YAgPb [P-62m] by r²SCAN (remark: metallic, and in good metals electrons carry most of the heat) -> K/G 2.00, longitudinal wave velocity 3.65 km s⁻¹, S-wave velocity VS 2.00 km s⁻¹, average acoustic velocity 2.23 km s⁻¹, Debye temperature TD 228 K, glass limit of κ_lat 0.50 W/(m·K)
LiMgZrTaN4 [C2] by r²SCAN -> theoretical min. direct gap 1.58 eV
ordered InAs0.75P0.25 [P-43m], native P interstitial (P_i) by r2SCAN+rVV10 with HSE06 band edges -> number of singly occupied orbitals in the +1 charge state 0.00, number of singly occupied orbitals in the 0 charge state 1
ZnGeAs2 [P-4m2] by r²SCAN -> imaginary part of the dielectric constant due to interband transitions at 3 eV 7.2, imaginary part of the dielectric constant due to interband transitions at 5 eV 12
HfNbGa6 [P4/mmm] by r²SCAN -> reflectivity at 450 nm 59 %, reflectivity at 550 nm 54 %, reflectivity at 633 nm 52 %, reflectivity at 650 nm 52 %
Ni14IrZn [Amm2] by r²SCAN -> unsigned on-site spin magnetic moment (Ir, w/ SOC) 0.50 Bohr magnetons, total spin magnetic moment with spin-orbit coupling 10.29 μB per formula unit
AgZnSb [C2/m] by r²SCAN -> width of the photon-energy range with hyperbolic dispersion 0.00 eV, average imaginary part of the interband relative permittivity (800–2500 nm) 14
PrCoSi [P4/nmm] by r²SCAN -> L* 75, CIELAB red-green coordinate a* -4, b* 10, CIELAB chroma 11
Ti6InSb [Amm2] by r²SCAN -> bulk modulus K 114 GPa
Cs3NaPt2(CN)8·3H2O [C2/c] by r2SCAN+rVV10 -> average QTAIM atomic volume of H 2.3 Å3
Zr4CuGe [P4/mcc] by r²SCAN -> imaginary part of the dielectric constant due to interband transitions at 0.5 eV 86, imaginary part of the dielectric constant due to interband transitions at 0.75 eV 59, imaginary part of the dielectric constant due to interband transitions at 1 eV 40, imaginary part of the dielectric constant due to interband transitions at 1.25 eV 29, imaginary part of the dielectric constant due to interband transitions at 1.5 eV 22, imaginary part of the dielectric constant due to interband transitions at 2 eV 19
LaSnS3 [Pnma] by r²SCAN -> imaginary part of the dielectric constant due to interband transitions at 0.5 eV 12, imaginary part of the dielectric constant due to interband transitions at 0.75 eV 8.0, imaginary part of the dielectric constant due to interband transitions at 1 eV 4.7, imaginary part of the dielectric constant due to interband transitions at 1.25 eV 2.4, imaginary part of the dielectric constant due to interband transitions at 1.5 eV 2.2, imaginary part of the dielectric constant due to interband transitions at 2 eV 4.8
ZrIr [Cmcm], (001) surface, ending in ZrIr over ZrIr by r²SCAN -> E_vac − EF 4.12 eV
Al2MoSe4 [P-1] by r2SCAN+rVV10 -> mean atomic volume 23.4 Å3/atom
MgCuGe [P4/nmm] by r²SCAN -> bulk modulus K 83 GPa
Ti4PtAg [P4/mmm] by EAM (force field) (remark: doubtful: it relaxed to a cell whose proportions differ from the given one's by over 8%) -> frequency of the lowest Γ-point optical mode (negative values denote imaginary frequencies) 55.32 1/cm